Computed values

compound & symmetry & method & result \\
\hline
Ba2Cu(AsO4)2 & C2/m & r2SCAN+U & unit-cell volume 448.8 Å³; number of formula units Z 2 \\
Pt2Ga2Al & P-3m1 & DFT-r2SCAN & unit-cell volume 80.78 Å³; number of atoms in the cell 5 \\
V3Mo2 & R-3m & PET-MAD-S 1.6 (machine-learned potential) & unit-cell volume (hexagonal axes, Z = 3) 214.1 Å³ \\
In4O4SeS & P-6m2 & AM05 & unit-cell volume 155.9 Å³; number of atoms in the cell 10 \\
Ta2W3Re & Cmm2 & DFT-PBEsol & unit-cell volume 193.0 Å³; number of atoms in the cell 12 \\
CdAuIn & F-43m & PET-OMat-S (machine-learned potential) & unit-cell volume (12 atoms) 288.8 Å³ \\
Nb3V5Ag & Imm2 & DFT-PBEsol & unit-cell volume 270.0 Å³; number of atoms in the cell 18; volume per atom 15.00 Å³ \\
Ca3Cu3Ga8 & Immm & DFT-r2SCAN & unit-cell volume 498.1 Å³; number of formula units Z 2 \\
hexagonal LaCl3 & P63/m & r2SCAN0 & unit-cell volume 215.0 Å³; number of atoms in the cell 8 \\
WCoPt & Imm2 & DFT-r2SCAN & unit-cell volume 82.98 Å³; number of formula units Z 2; volume per atom 13.83 Å³ \\
Sc2GaN3 & P-3m1 & DFT-PBE & unit-cell volume (6 atoms) 65.67 Å³ \\
TiTaC2 & R-3m & rSCAN & unit-cell volume (hexagonal axes, 12 atoms) 127.6 Å³ \\
Zr5Sn3 & P63/mcm & rVV10 & unit-cell volume (Z = 2) 371.8 Å³ \\
Be18Al3CrO24 & P-31m & r2SCAN+U & unit-cell volume (46 atoms) 341.3 Å³ \\
Mg2ScCr3S8 & R-3m & DFT-r2SCAN & unit-cell volume (hexagonal axes) 819.8 Å³; number of atoms in the cell 42 \\
α-gallia & - & DFT-r2SCAN & unit-cell volume (hexagonal axes) 291.5 Å³; number of atoms in the cell 30 \\
GaAl2N3 & P-3m1 & SevenNet-0 (machine-learned potential) & unit-cell volume (Z = 1) 52.02 Å³ \\
LiBa2InS4 & C2 & DFT-r2SCAN & unit-cell volume 423.4 Å³; number of formula units Z 2 \\
Sn2Hg2Se3Te & R3m & DFT-PBEsol & unit-cell volume (hexagonal axes) 732.5 Å³; number of formula units Z 3; volume per atom 30.52 Å³ \\
Fe7Co10SnGe2 & I4/mmm & DFT-r2SCAN & unit-cell volume 476.4 Å³; number of formula units Z 2; volume per atom 11.91 Å³ \\
KBiO2 & R-3m & r2SCAN+rVV10 & unit-cell volume (hexagonal axes) 205.9 Å³; number of atoms in the cell 12 \\
Mg5TiAl2 & C222 & MACE-MPA-0 (machine-learned potential) & unit-cell volume 318.5 Å³; number of atoms in the cell 16; volume per atom 19.91 Å³ \\
Sb2SeTe2 & R3m & PBE+D3(BJ) & unit-cell volume (hexagonal axes, Z = 3) 443.1 Å³ \\
V2Sn3SSe9 & P3m1 & rev-vdW-DF2 & unit-cell volume 351.2 Å³; number of atoms in the cell 15 \\